r2SCAN+rVV10 shifted to the HSE06 gap run on CdMg3Po4 [No. 215] finished: direct absorption at 589 nm = 5.2 per μm, efficiency of an ideal solar cell 0.5 μm thick by direct absorption = 30.9 %